Simulation summary

r2SCAN meta-GGA run on tetragonal RuTa₅W₄ (P4/mmm) finished: permittivity at 633 nm (ε1) = -3.5, permittivity at 633 nm (ε2) = 22
r2SCAN shifted to the HSE06 gap run on trigonal O₁₂RbSe₂Ta₃ (P3̄m1) finished: refractive index at long wavelengths = 1.95, electronic permittivity = 3.80, refractive index at 589 nm = 2.00, birefringence at long wavelengths = 0.174, birefringence at 589 nm = 0.196, Abbe number = 27